r2SCAN+rVV10 predicts that HgCd3Te4 (space group I-42m) has a net magnetisation per formula unit of 0.00 μB.
r2SCAN meta-GGA predicts that CoFe5 (space group P-3m1) has a net magnetic moment of 15.19 μB per formula unit.
SCAN gives GaZr2 (space group I4/mcm) a magnetic moment of 0.00 μB/formula unit.
GGA-PBE gives CuNa2O2 (space group Immm) (remark: other calculations of this phase find no net moment) a total magnetization of 0.96 μB per formula unit.
GGA-PBE predicts that NiO (space group Fm-3m) (remark: not the ground state) has a net moment per formula unit of 1.59 μB.
r2SCAN meta-GGA predicts that AgCu4Sc (space group F-43m) has a magnetic moment of 0.00 μB/formula unit.
r2SCAN meta-GGA predicts that Ba4B2ON4 (space group Cmce) has a net magnetic moment of 0.00 μB/formula unit.
r2SCAN meta-GGA gives Ti9C4O2 (space group P-3c1) (remark: the magnetic order is undecided) a net magnetic moment of 0.77 μB/formula unit.
HSE06 hybrid DFT gives AcCuO6Te (space group P312) (remark: other calculations of this phase find no net moment) a total spin moment of 2.00 μB per formula unit.
r2SCAN+rVV10 gives Fe2La5Te2 (space group Cmce) a total magnetic moment of 0.00 μB/formula unit.
r2SCAN+rVV10 predicts that BiSmTe (space group P4/nmm) (remark: 4f moments left out) has a net moment per formula unit of 0.00 μB.
LDA+U gives Rb3CrO4 (space group I-42m) a net magnetic moment of 1.00 μB per formula unit.
DFT-LDA predicts that BaIrO6Pt (space group P312) (remark: other calculations of this phase find no net moment) has a total spin moment per formula unit of 2.38 μB.
HSE06 hybrid DFT gives BaGe4O9 (space group P321) a net moment per formula unit of 0.00 μB.
r2SCAN meta-GGA gives Os2Si (space group Cmcm) a total magnetization of 0.00 μB per formula unit.
r2SCAN meta-GGA predicts that Co4Sc5Si (space group P4/mmm) (remark: another spin order may be lower) has a total magnetic moment per formula unit of 1.60 μB.
r2SCAN+rVV10 predicts that ZrNbMn4 (space group R3m) has a net moment per formula unit of 4.58 μB.
optB86b-vdW predicts that ClCrO (space group Pmmn) (remark: in its own antiferromagnetic order) has a net moment per formula unit of 0.00 μB.
r2SCAN meta-GGA predicts that AlGeMn2Nd2Si2 (space group Amm2) (remark: 4f moments left out) has a total spin moment of 0.00 μB/formula unit.
r2SCAN+U predicts that F4FeNa (space group Fdd2) has a net moment per formula unit of 0.00 μB.
GGA-PBEsol gives LaNi5Ge3 (space group Cmcm) a total spin moment of 0.00 μB per formula unit.
r2SCAN meta-GGA predicts that Ba3GaN3H2 (space group P21) has a magnetic moment of 0.00 μB per formula unit.
r2SCAN meta-GGA predicts that Al3Co (space group C2/m) has a total magnetic moment of 0.00 μB/formula unit.
DFT-LDA gives Co2Cu (space group P-6m2) (remark: another spin order may be lower) a magnetic moment of 3.26 μB per formula unit.
r2SCANh predicts that Ba3LaLiN6Si2 (space group Cc) has a magnetic moment of 0.00 μB per formula unit.
r2SCAN meta-GGA gives As3Co2Mn3Rh (space group Amm2) a net magnetic moment of 9.76 μB/formula unit.
MS-PBEl gives MnPd6Rh (space group P4/mmm) (remark: doubtful) a total spin moment of 0.00 μB per formula unit.
r2SCAN meta-GGA predicts that AlPdSm (space group Pnma) (remark: 4f moments left out) has a magnetic moment of 0.00 μB/formula unit.
GGA-PBEsol predicts that Cu2FePd3 (space group P4/mmm) has a net moment of 3.83 μB/formula unit.
r2SCAN meta-GGA predicts that orthorhombic AgAlO2 has a net magnetisation per formula unit of 0.00 μB.
GGA-PBEsol predicts that FePt4Rh (space group Amm2) (remark: another spin order may be lower) has a net moment per formula unit of 4.68 μB.
r2SCAN+rVV10 predicts that Cl6NaRb2Tm (space group Fm-3m) (remark: 4f moments left out) has a magnetic moment of 0.00 μB/formula unit.